Simulation summary

## Ag5(BF4)F4 (I-4)
r2SCAN shifted to the HSE06 gap results
long-wavelength refractive index: 1.69
ion-clamped dielectric constant: 2.85
n at 589 nm: 1.73
zero-frequency electronic birefringence Δn(0): 0.023
birefringence at 589 nm: 0.017
direct absorption onset at α = 1 μm⁻¹: 2.77 eV

## C6H6CdCl2N4 (P21/c)
r2SCAN+rVV10 results
shear modulus: 5.7 GPa
modulus of elasticity in tension: 15.6 GPa
Poisson's ratio ν: 0.37
ρ_calc: 2.35 g/cm³
bulk modulus B: 18.3 GPa
AU: 3.9

## lutetium nickel boride LuNi4B (P6/mmm), isolated Si solute atom
DFT-r2SCAN results
remark: it replaces Ni
solution enthalpy at the solid solubility limit: -0.13 eV
volume difference relative to the pure host: 0.8 Å³ per solute atom

## calcium carbide CaC6 (R-3m)
HSE06 + SOC results
intrinsic Saa(300 K): -2 μV K⁻¹
intrinsic Saa(600 K): -4 μV K⁻¹
intrinsic Saa(900 K): -6 μV K⁻¹
intrinsic c-axis thermopower at 300 K: 2 μV K⁻¹
intrinsic c-axis thermopower at 600 K: 2 μV K⁻¹
intrinsic c-axis thermopower at 900 K: 2 μV K⁻¹

## Ca2ZrTiAs4 (P2/m)
DFT-r2SCAN results
ε1 at 633 nm: 2.4
imaginary part of the dielectric function at 633 nm: 9.1

## La-Ag compound La7Ag (Fm-3m)
DFT-r2SCAN results
ε1 at 633 nm: -17
imaginary part of the dielectric function at 633 nm: 20

## Cs4CdSb2Cl12 (R-3m)
r2SCAN+rVV10 shifted to the HSE06 gap results
ordinary refractive index at 589 nm: 1.98
refractive index n in the crystallographic c direction at λ = 589 nm: 1.97

## La2Hf2O5Te2 (I4/mmm)
DFT-HSE06 results
theoretical energy gap: 2.04 eV

## Ag2CuNiIn4 (P-6m2), 1 + 1 superlattice
HSE12 results
cell volume per atom: 19.0 Å³/atom

## C10H8CdN2O2S2 (P2_1/c)
r2SCAN+rVV10 results
ω_max: 3233 1/cm
centroid of the phonon DOS: 998 1/cm
Debye characteristic temperature from the first moment of the phonon spectrum: 1914 K
largest phonon band gap: 1535 1/cm
zero-point energy (ZPE): 185.6 meV atom⁻¹
isochoric specific heat capacity (298 K): 0.724 J/g·K

## yttrium rhodium gallium germanide YRhGa3Ge (Cmcm), (010) facet
DFT-r2SCAN results
surface formation energy: 1.10 J m⁻²

## magnesium iron fluoride MgFeF6 (P-1)
r2SCAN+U results
E above hull: 23 meV atom⁻¹
ρ_calc: 3.36 g/cm³

## GaAlAsP (R3m), electrons
r2SCAN + SOC results
(PF/τ)_max (300 K, abs(S) ≥ 100 μV/K): 13 ×10¹⁰ W/(m K² s)
(PF/τ)_max (600 K, abs(S) ≥ 100 μV/K): 50 ×10¹⁰ W/(m K² s)

## barium titanium sulfide BaTiS3 (Cc)
DFT-r2SCAN results
nearest-neighbour Ti–S distance: 2.24 angstrom
nearest-neighbour Ba–S distance: 3.24 angstrom

## Hf-Fe-Co-Ga compound HfFe3Co8Ga4 (R-3m)
r2SCAN+DMFT at 600 K with a fixed double counting results
percentage of magnetic-ion-derived states at the poorer edge of the DMFT gap Eg, reported as 0 if Eg is zero or set by a wide band: 0.00 %
DMFT average long-lived local moment per Fe atom: 2.61 μB

## MnWO4 (P2/c), (011) surface, ending in O over Mn
r2SCAN+U results
outward displacement of the outermost O atoms relative to the slab centre: -0.08 angstrom

## Ni-Ru-Rh compound Ni2RuRh (I-4m2)
DFT-r2SCAN results
n(Ni 3d) per atom summed over filled states: 8.8
occupied Ni 3d band centre relative to EF: -2.00 eV
n(Ru 4d) per atom summed over filled states: 7.3
occupied Ru 4d band centre relative to EF: -3.18 eV
n(Rh 4d) per atom summed over filled states: 8.2
occupied Rh 4d band centre relative to EF: -3.47 eV

## Sc-Cu-Zn compound ScCu5Zn2 (P4/mmm)
DFT-r2SCAN results
unscreened plasma frequency: 5.93 eV
root-mean-square Fermi velocity: 6.50 ×10⁵ m/s
resistivity–mean free path product (ρλ): 9.47 ×10⁻¹⁶ Ω m²
smallest principal plasma frequency: 5.92 eV
max. plasma freq.: 5.94 eV
electrical resistivity times electron mean free path (ρ·λ) for transport along the best axis: 9.17 ×10⁻¹⁶ Ω m²

## barium silver aluminum fluoride BaAgAlF6 (P312)
HSEsol results
strong-absorption edge at α = 10 × 10⁴ cm⁻¹: 8.147 eV
reflectivity R(λ = 589 nm): 3.216 %
n at 589 nm: 1.437
optical extinction coefficient at a wavelength of 589 nm: 0.000
n at 193 nm: 1.543
optical extinction coefficient at a wavelength of 193 nm: 0.017

## Ba6Si2O (P21/c)
DFT-r2SCAN results
enthalpy of formation: -0.86 eV per atom

## amorphous Si42Al23Mg23Sr12 oxynitride with 44% N
r2SCAN+rVV10 results
remark: a learned potential made the glass
density d: 3.17 g/cm³

## lead indium aluminum fluoride PbInAlF6 (P312)
vdW-DF-C09 results
mh* (harmonic average over directions): 1.566 m₀

## magnesium hafnium nitride MgHfN2 (I4_1/amd)
DFT-r2SCAN results
remark: without LO-TO splitting
maximum zone-center phonon frequency (no LO-TO splitting): 576 1/cm

## Cs2NaAlBr6 (P-3m1)
r2SCAN+rVV10 results
effective mass of electrons in the (001) plane: 0.43 m₀
effective electron mass in the c direction: 1.0 m₀